- SbAs3O6 (space group Pc): r2SCAN ΔE_f -1.30 eV per atom
- wurtzite-stannite Cu2CdSiSe4: PBEsol ΔE_f -0.36 eV per atom
- Ca2Mg2NiAs3 (calcium magnesium nickel arsenide) (space group P63/mmc): r2SCAN ΔE_f -1.01 eV per atom
- Lu2NSeF (space group C2/m): r2SCAN+SOC ΔE_f -2.61 eV per atom
- Zr3C2 (zirconium carbide) (space group R-3c): BLYP ΔE_f -0.73 eV per atom
- GeSbTe3 (space group P21/m): r2SCAN+rVV10 ΔE_f -0.07 eV per atom
- CsGe (cesium germanide) (space group P-43n): r2SCAN ΔE_f -0.32 eV per atom
- C14H16F2O2 (space group P-1): r2SCAN+rVV10 ΔE_f -0.29 eV per atom
- VWO4 (vanadium tungsten oxide) (space group Pna21): r2SCAN+U ΔE_f -2.28 eV per atom
- FeGaSbO6 (space group C2/c): r2SCAN+U ΔE_f -1.56 eV per atom
- Sc3Hf11C13 (space group R-3m): r2SCAN ΔE_f -0.96 eV per atom
- HfTi2InC (hafnium titanium indium carbide) (space group P4/mmm): optB88-vdW ΔE_f -0.57 eV per atom